DFT results

HSE06 predicts that the point defect Co_Pt (site 1 of 2) in monoclinic Y-Rh-Pt compound YRh2Pt (space group C2/m) (1 in 9) has an electronic density of states near the Fermi level (within about 0.4 eV) of 0.467 states/eV per atom, a spin polarization near EF of -1.57 %, a net spin magnetic moment per cell of 1.634 Bohr magnetons and a maximum atom-resolved spin moment of 2.190 Bohr magnetons.

r2SCAN predicts that orthorhombic ScNiNO (space group Pmmm) has an electronic density of states near the Fermi level (within about 0.4 eV) of 0.019 states/eV per atom and a maximum atom-resolved spin moment of 1.526 Bohr magnetons.

r2SCAN predicts that orthorhombic Ti-Co-Ir-Al compound Ti3CoIr2Al6 (space group Cmmm) (at 15 GPa) has an electronic density of states near the Fermi level (within about 0.4 eV) of 0.557 states/eV per atom.

PBEsol gives the point defect Cd_Ga in rhombohedral nickel gallium fluoride NiGaF6 (space group R-3) (1 in 4) an electronic density of states near the Fermi level (within about 0.4 eV) of 0.261 states/eV per atom, a spin polarization near EF of 59.88 %, a net spin magnetic moment per cell of 3 Bohr magnetons and a maximum atom-resolved spin moment of 0.761 Bohr magnetons.

vdW-DF3-opt1 predicts that cubic tantalum aluminum sulfide Ta4AlS8 (space group F-43m) has an electronic density of states near the Fermi level (within about 0.4 eV) of 0.436 states/eV per atom.

rev-vdW-DF2 predicts that Hf2Sn2S5Se3 (space group Pm) (on the lattice of Hf2Ti2S5Se3) has an electronic density of states near the Fermi level (within about 0.4 eV) of 0.207 states/eV per atom.

PBEsol predicts that orthorhombic CdZn2SeTe2 (space group C222) has an electronic density of states near the Fermi level (within about 0.4 eV) of 0.042 states/eV per atom, a shear modulus (VRH average) of 23.83 GPa, an E_VRH of 62.67 GPa, a Poisson's ratio (Hill) of 0.315, a vL (polycrystal) of 3.717 km/s and a polycrystalline transverse sound velocity of 1.932 km/s.

vdW-DF-C09 gives the point defect Zr_Sc[0] in tetragonal scandium zirconium silicide ScZrSi (space group P4/nmm) (24-atom cell) an electronic density of states near the Fermi level (within about 0.4 eV) of 0.820 states/eV per atom.

r²SCAN+rVV10 gives orthorhombic Mg-Co-Al compound Mg5Co6Al (space group Immm) an electronic density of states near the Fermi level (within about 0.4 eV) of 0.547 states/eV per atom, a spin polarization near EF of -37.99 % and a maximum atom-resolved spin moment of 1.629 Bohr magnetons.

WC gives tetragonal Al-W compound AlW4 (space group I4/m) an electronic density of states near the Fermi level (within about 0.4 eV) of 0.492 states/eV per atom.

r²SCAN+rVV10 predicts that rhombohedral V-Cr compound V6Cr7 (space group R-3m) has an electronic density of states near the Fermi level (within about 0.4 eV) of 0.968 states/eV per atom.

N12 predicts that monoclinic calcium yttrium cobalt germanide CaYCo2Ge2 (space group C2/m) has an electronic density of states near the Fermi level (within about 0.4 eV) of 0.831 states/eV per atom.

HSEsol predicts that monoclinic Sc-Zr compound ScZr4 (space group C2/m) has an electronic density of states near the Fermi level (within about 0.4 eV) of 1.155 states/eV per atom.

vdW-DF-cx gives cubic molybdenum aluminum germanide Mo6AlGe (space group Pm-3) an electronic density of states near the Fermi level (within about 0.4 eV) of 0.464 states/eV per atom and a mixing energy relative to Mo3Ge and Mo3Al in the Pm-3n structure of -11.15 meV/atom.

PBEsol predicts that cubic strontium tungsten aluminum oxide Sr2WAlO6 (space group Fm-3m) has an electronic density of states near the Fermi level (within about 0.4 eV) of 0.406 states/eV per atom, a shear modulus (VRH average) of 105.4 GPa, an E_VRH of 266.5 GPa, an elastic stiffness c11 of 324.7 GPa, an elastic stiffness c12 of 119.7 GPa and an elastic stiffness c44 of 107.4 GPa.

HSEsol gives the point defect In_Mo in trigonal ZrMoS2Te2 (space group P3m1) (1 in 4) an electronic density of states near the Fermi level (within about 0.4 eV) of 0.353 states/eV per atom.